amorphous Si70Ca24Al6 oxynitride with 68% N / r2SCAN+rVV10 (remark: a learned potential made the glass) / density 2.88 g/cm³
C11H11CdNO5 (P-1) / r2SCAN+rVV10 / bulk modulus 20 GPa
Ca3PdIn3Sn2 (P-62m) / r²SCAN / electrons per atom (filled shells, Sn 5s) 1.5 / band centre from the Fermi level (filled shells, Sn 5s) -7.30 eV / electrons per atom (filled shells, Sn 5p) 3.5 / band centre from the Fermi level (filled shells, Sn 5p) -2.00 eV
L12 CrNi3, under uniaxial strain of +1% in the [001] direction / MS-PBEl / density of states within about 0.2 eV of the Fermi level 0.963 states/eV per atom / mean Fermi velocity 2.099 10⁵ m/s / spin polarisation near the Fermi level 74.81 % / largest spin moment on one atom 2.604 μB / energy relative to the unstrained cell 0.479 meV/atom / uniaxial stress, positive in tension 2.152 GPa
LaAg2ZnF8 (P-1) / HSE / calculated gap of one spin 5.09 eV
In5Ga2 (P4/mbm) / r²SCAN / width of hyperbolic range 0.00 eV / mean interband ε2 from 800 to 2500 nm 96
MnSeS (R3m), calculated at 300 K / r2SCAN+rVV10 / lattice thermal conductivity (a) 37 W/(m K) / lattice thermal conductivity (b) 37 W/(m K) / lattice thermal conductivity (c) 2.4 W/(m K)
Y2Ni2O7 (Fd-3m) / BEEF-vdW / shear modulus (Hill average) 96.37 GPa / Young's modulus (Hill average) 244.5 GPa / elastic constant C11 290.9 GPa / elastic constant C12 118.4 GPa / elastic constant C44 103.8 GPa
Zr3Rh2 (P4/mmm) / r²SCAN / width of hyperbolic range 0.00 eV / mean interband ε2 from 800 to 2500 nm 49
Ca2Ni16Zn (R3m) / r²SCAN / states at the Fermi level 0.96 per eV per atom
Sr2HoIrO6 (C2/m), neutral vacant O site / r²SCAN (remark: 4f moments left out) / change of the net moment by a vacancy 0.00 μB
Mg4TeSe3 (Pm-3m), biaxial ε∥ = -1%, (111) plane / HISS (remark: without LO-TO splitting) / highest zone-center phonon 280 cm⁻¹
Al4B3P3As4 (R3m), ε = +1.5% along [0001], all other strain components zero / r²SCAN / calculated smallest direct gap 0.789 eV
largely disordered Be3Pt on amorphous ZrO2 / r2SCAN with HSE06 band edges (remark: a learned potential made the glass; doubtful) / hole barrier 4.035 eV
Sc12CuIn3 (P4/mmm) / r²SCAN / field gradient Vzz (Cu) 1.29 ×10²¹ V/m² / field gradient's asymmetry (Cu) 0.00 / quadrupole coupling size (Cu) 6.88 MHz / highest NQR line (Cu) 3.44 MHz
europium hexaboride (EuB6) (Pm-3m) / B3LYP / elastic constant C33 427 GPa / elastic constant C44 75.3 GPa / elastic constant C66 75.3 GPa; vs experiment: C44 60 GPa (single crystal, 200 K, ultrasonic)
Ca2Nb2O7(110) [Fd-3m] deposited on CdS(110) [F-43m] / r2SCAN+rVV10 / work of separation 0.40 J/m² / shortest distance across 2.29 Å / interface dipole -0.38 eV
InSiS3 (P-31m), gap: HSE06, wavelength: 589, thickness: 500 / an independent-particle absorption spectrum (r2SCAN, shifted to HSE06's gap) / calculated height of the onset of absorption above the band gap 0.44 eV / refractive index at 589 nm 2.48 / birefringence at 589 nm 0.332
ZnGa2GeN4 (I-42m), calculated at 300 K / r²SCAN / cubic forces at classical thermal displacements percent of harmonic 14 / four phonon percent of heat carrying phonons scattering 3 / tunnelling percent of conductivity 0.00
orthorhombic germanium disulphide (Fdd2) / r2SCAN+rVV10 / elastic constant (C11) 56.0 GPa / elastic constant (C12) 12.4 GPa / elastic constant (C13) 19.6 GPa / elastic constant (C22) 72.4 GPa / elastic constant (C23) 7.5 GPa / elastic constant (C33) 23.6 GPa
(1 0 0)-oriented rock salt lanthanum mononitride surface, LaN termination above LaN, from the bulk band edges / r²SCAN / surface ionization energy 2.71 eV
defect chalcopyrite zinc selenogallate (I-4) / r²SCAN / shear modulus 27.7 GPa / Young's modulus 68.7 GPa
LiSrN (P42/mmc) / r2SCAN with spin–orbit coupling (remark: The undoped crystal's own electrons and holes change the coefficient by 10 μV/K or more up to 10¹⁸ per cm³ at 600 K and up to 10¹⁹ at 900 K, and the second set's often at heavier doping and lower temperature too. Those values, of which some even have their sign reversed, hang on the gap, and on giving electrons and holes the same relaxation time. r2SCAN usually makes a gap too narrow. HSE06 gives these bands a gap of 1.14 eV) / undoped Seebeck coefficient (a, 600 K) -462 μV/K / undoped Seebeck coefficient (a, 900 K) -329 μV/K / undoped Seebeck coefficient (c, 600 K) -322 μV/K / undoped Seebeck coefficient (c, 900 K) -235 μV/K
MgRh4Zn8 (I4/mmm) / r²SCAN / unscreened plasma energy of free electrons 6.28 eV / least unscreened plasma energy over polarisations 4.88 eV / lowest plasmon 13.23 eV / plasmonic quality −ε1/ε2 at 633 nm 0.51 / sunlight absorbed by an opaque piece 37 % / daylight through a 10 nm film 44 %